Simulation summary

r2SCAN+rVV10 with HSE06 band edges predicts that a magnesium monovacancy in SrCaMgSbAs (Cmc2₁) (at the allowed chemical potentials that minimize its formation energy) has a ΔHf (EF = E_VBM + Eg/2) of 1.59 eV.